DFT results

| formula | symmetry | functional | result |
|---|---|---|---|
| Cs2MnCl5Br | I4mm | hybrid DFT (HSE06) | theoretical E_gap 1.84 eV |
| ordered Hg0.5Cd0.5O | #12 | DFT (r2SCAN) | average on-site force constant of Hg 246 N/m; average on-site force constant of Cd 136 N/m; average on-site force constant of O 170 N/m |